| compound | symmetry | functional | result |
|---|---|---|---|
| Pt2CuAl3 | P-3m1 | DFT (PBEsol) | cell volume V 83.19 Å³; number of atoms in the cell 6 |
| rhombohedral BiMg5 | R32, No. 155 | MACE-MPA-0 (machine-learned potential) | cell volume V (hexagonal axes) 437.5 Å³; number of formula units Z 3 |
| rhombohedral NiO3Sn | R-3, No. 148 | r²SCAN+U | cell volume V (hexagonal axes) 334.8 Å³; number of atoms in the cell 30; volume per atom 11.16 Å³ |
| MgAg2GeS4 | I-42m | HSE06 hybrid DFT | cell volume V 361.6 Å³; number of formula units Z 2 |
| tetragonal In2Mn2NbTa3 | I4/mmm, No. 139 | r2SCAN meta-GGA | cell volume V 543.0 Å³; number of formula units Z 4 |
| trigonal AgNb6Se8 | P-3, No. 147 | r2SCAN meta-GGA | cell volume V 303.8 Å³; number of formula units Z 1; volume per atom 20.25 Å³ |
| HfPdRuGa | F-43m | r2SCAN meta-GGA | cell volume V (16 atoms) 250.1 Å³; volume per atom 15.63 Å³ |
| cubic O4PaTh | Fd-3m, No. 227 | r2SCAN meta-GGA | cell volume V 1362 Å³; number of formula units Z 16 |
| rhombohedral Li2NaSb | R3m, No. 160 | DFT-LDA | cell volume V (hexagonal axes, Z = 3) 277.3 Å³ |
| cubic AgBiLi2 | F-43m, No. 216 | r²SCAN+SOC | cell volume V 314.3 Å³; number of atoms in the cell 16 |
| hexagonal CaCuN | P6_3/mmc, No. 194 | r2SCAN meta-GGA | cell volume V 79.45 Å³; number of atoms in the cell 6 |
| tetragonal Pb5STe4 | I4/mmm, No. 139 | DFT (PBE) | cell volume V 677.7 Å³; number of formula units Z 2 |
| trigonal SSe2TeZr2 | P3m1, No. 156 | DFT-LDA | cell volume V 147.1 Å³; number of formula units Z 1; volume per atom 24.52 Å³ |
| trigonal ReSe3TeW | P3m1, No. 156 | optB86b-vdW | cell volume V (Z = 2) 256.3 Å³ |
| GaB4P4Sb | I-4 | MS-B86bl | cell volume V 287.2 Å³; number of atoms in the cell 20 |
| monoclinic GeIrPtSi | Pm, No. 6 | DFT (PBE) | cell volume V (Z = 2) 124.9 Å³ |